r2SCAN predicts that hafnium nitride (Hf2N) (R-3m) has a mean net atomic charge of Hf from Bader analysis of 1.02 e and a mean net atomic charge of N from Bader analysis of -2.04 e.
r2SCAN+U+rVV10 gives niobium vanadium chloride (NbVCl6) (P-31m) a mean net atomic charge of Nb from Bader analysis of 2.11 e, a mean net atomic charge of V from Bader analysis of 1.46 e and a mean net atomic charge of Cl from Bader analysis of -0.59 e.
r2SCAN+rVV10 gives CrSbS2 (Pc) a mean net atomic charge of Cr from Bader analysis of 1.40 e, a mean net atomic charge of Sb from Bader analysis of 0.48 e and a mean net atomic charge of S from Bader analysis of -0.94 e.
r2SCAN predicts that the Nb-Pd-Ag compound Nb3PdAg (I4mm) has a mean net atomic charge of Nb from Bader analysis of 0.43 e, a mean net atomic charge of Pd from Bader analysis of -0.80 e and a mean net atomic charge of Ag from Bader analysis of -0.48 e.
r2SCAN+rVV10 predicts that the Ba-Rh-Bi compound Ba5RhBi2 (Pbam) has a mean net atomic charge of Ba from Bader analysis of 1.10 e, a mean net atomic charge of Rh from Bader analysis of -1.90 e and a mean net atomic charge of Bi from Bader analysis of -1.81 e.
r2SCAN predicts that CdGeN2 (I-42d) has a mean net atomic charge of Cd from Bader analysis of 1.05 e, a mean net atomic charge of Ge from Bader analysis of 2.08 e and a mean net atomic charge of N from Bader analysis of -1.57 e.
r2SCAN predicts that lithium aluminum rhodium oxide (Li3Al2RhO6) (C2/m) has a mean net atomic charge of Li from Bader analysis of 0.91 e, a mean net atomic charge of Al from Bader analysis of 2.58 e, a mean net atomic charge of Rh from Bader analysis of 1.24 e and a mean net atomic charge of O from Bader analysis of -1.52 e.
r2SCAN gives SrCa2B18 (P4/mmm) a mean net atomic charge of Sr from Bader analysis of 1.54 e, a mean net atomic charge of Ca from Bader analysis of 1.58 e and a mean net atomic charge of B from Bader analysis of -0.26 e.
r2SCAN predicts that the Sr-Pd-In compound Sr2PdIn6 (P-3m1) has a mean net atomic charge of Sr from Bader analysis of 1.33 e, a mean net atomic charge of Pd from Bader analysis of -0.87 e and a mean net atomic charge of In from Bader analysis of -0.30 e.
r2SCAN gives sodium manganese aluminum sulfide (Na2MnAlS4) (I-4) a mean net atomic charge of Na from Bader analysis of 0.87 e, a mean net atomic charge of Mn from Bader analysis of 1.29 e, a mean net atomic charge of Al from Bader analysis of 2.34 e and a mean net atomic charge of S from Bader analysis of -1.34 e.
r2SCAN predicts that Rh4Pt5Zn (P4/mmm) has a mean net atomic charge of Rh from Bader analysis of 0.20 e, a mean net atomic charge of Pt from Bader analysis of -0.29 e and a mean net atomic charge of Zn from Bader analysis of 0.65 e.
r2SCAN predicts that ZrSi2O6 (C2/c) has a mean net atomic charge of Zr from Bader analysis of 2.74 e, a mean net atomic charge of Si from Bader analysis of 3.34 e and a mean net atomic charge of O from Bader analysis of -1.57 e.
r2SCAN+U+rVV10 gives rubidium thallium copper bromide (RbTlCuBr6) (P1) a mean net atomic charge of Rb from Bader analysis of 0.86 e, a mean net atomic charge of Tl from Bader analysis of 1.16 e, a mean net atomic charge of Cu from Bader analysis of 0.81 e and a mean net atomic charge of Br from Bader analysis of -0.47 e.
r2SCAN gives the Zr-Ir-Au compound Zr3Ir2Au3 (P-62m) a mean net atomic charge of Zr from Bader analysis of 1.79 e, a mean net atomic charge of Ir from Bader analysis of -1.53 e and a mean net atomic charge of Au from Bader analysis of -0.77 e.
r2SCAN predicts that the La-Pt-Sn compound La3Pt4Sn4 (Immm) has a mean net atomic charge of La from Bader analysis of 1.55 e, a mean net atomic charge of Pt from Bader analysis of -1.48 e and a mean net atomic charge of Sn from Bader analysis of 0.32 e.
r2SCAN+rVV10 predicts that TaCl5 (C2/m) has a mean net atomic charge of Ta from Bader analysis of 2.58 e and a mean net atomic charge of Cl from Bader analysis of -0.52 e.
r2SCAN predicts that the Sr-Zn-Ga compound Sr3Zn3Ga8 (Immm) has a mean net atomic charge of Sr from Bader analysis of 1.31 e, a mean net atomic charge of Zn from Bader analysis of -0.14 e and a mean net atomic charge of Ga from Bader analysis of -0.44 e.
r2SCAN predicts that 2H-AgGaO2 (P63/mmc) has a mean net atomic charge of Ag from Bader analysis of 0.52 e, a mean net atomic charge of Ga from Bader analysis of 1.99 e and a mean net atomic charge of O from Bader analysis of -1.26 e.
r2SCAN gives Li2ZnGeO4 (Pc) a mean net atomic charge of Li from Bader analysis of 0.90 e, a mean net atomic charge of Zn from Bader analysis of 1.30 e, a mean net atomic charge of Ge from Bader analysis of 2.42 e and a mean net atomic charge of O from Bader analysis of -1.38 e.
r2SCAN gives the Sc-Hf compound Sc5Hf (C2/m) a mean net atomic charge of Sc from Bader analysis of 0.71 e and a mean net atomic charge of Hf from Bader analysis of -3.24 e.
r2SCAN+rVV10 gives CsTlGa2I8 (P-3) a mean net atomic charge of Cs from Bader analysis of 0.87 e, a mean net atomic charge of Tl from Bader analysis of 0.61 e, a mean net atomic charge of Ga from Bader analysis of 1.05 e and a mean net atomic charge of I from Bader analysis of -0.45 e.
r2SCAN+rVV10 gives zirconium tantalum selenide (Zr2TaSe6) (C2/m) a mean net atomic charge of Zr from Bader analysis of 1.97 e, a mean net atomic charge of Ta from Bader analysis of 1.83 e and a mean net atomic charge of Se from Bader analysis of -0.96 e.
r2SCAN gives AcInO2Se (P21/m) a mean net atomic charge of In from Bader analysis of 1.70 e, a mean net atomic charge of Ac from Bader analysis of 2.21 e, a mean net atomic charge of O from Bader analysis of -1.37 e and a mean net atomic charge of Se from Bader analysis of -1.17 e.
r2SCAN predicts that nickel indium germanide (Ni7InGe2) (I4/mmm) has a mean net atomic charge of Ni from Bader analysis of -0.10 e, a mean net atomic charge of In from Bader analysis of 0.50 e and a mean net atomic charge of Ge from Bader analysis of 0.08 e.
r2SCAN predicts that the Ta-Au compound TaAu3 (P-6m2) has a mean net atomic charge of Ta from Bader analysis of 0.93 e and a mean net atomic charge of Au from Bader analysis of -0.31 e.
r2SCAN+U gives LiFe(SO4)(OH) (P21/c) a mean net atomic charge of Li from Bader analysis of 0.91 e, a mean net atomic charge of Fe from Bader analysis of 1.52 e, a mean net atomic charge of H from Bader analysis of 0.61 e, a mean net atomic charge of S from Bader analysis of 4.09 e and a mean net atomic charge of O from Bader analysis of -1.43 e.
r2SCAN predicts that LaTaO4 (Cmc21) has a mean net atomic charge of La from Bader analysis of 2.23 e, a mean net atomic charge of Ta from Bader analysis of 3.02 e and a mean net atomic charge of O from Bader analysis of -1.31 e.
r2SCAN predicts that strontium lanthanum niobium oxide (Sr3LaNb3O12) (R3) has a mean net atomic charge of Sr from Bader analysis of 1.64 e, a mean net atomic charge of La from Bader analysis of 2.19 e, a mean net atomic charge of Nb from Bader analysis of 2.81 e and a mean net atomic charge of O from Bader analysis of -1.30 e.
r2SCAN gives CrZnAl2 (I4/mmm) a mean net atomic charge of Cr from Bader analysis of 0.00 e, a mean net atomic charge of Zn from Bader analysis of -0.55 e and a mean net atomic charge of Al from Bader analysis of 0.27 e.
r2SCAN gives the Pd-Cu-Ag compound Pd3Cu2Ag (P4/mmm) a mean net atomic charge of Pd from Bader analysis of -0.22 e, a mean net atomic charge of Cu from Bader analysis of 0.26 e and a mean net atomic charge of Ag from Bader analysis of 0.12 e.
r2SCAN predicts that Fe2Rh4ZnAl (P4/mmm) has a mean net atomic charge of Fe from Bader analysis of 0.73 e, a mean net atomic charge of Rh from Bader analysis of -0.97 e, a mean net atomic charge of Zn from Bader analysis of 0.40 e and a mean net atomic charge of Al from Bader analysis of 2.00 e.
r2SCAN predicts that Y2TiRuSi2 (P-4m2) has a mean net atomic charge of Y from Bader analysis of 1.48 e, a mean net atomic charge of Ti from Bader analysis of 1.34 e, a mean net atomic charge of Ru from Bader analysis of -1.12 e and a mean net atomic charge of Si from Bader analysis of -1.59 e.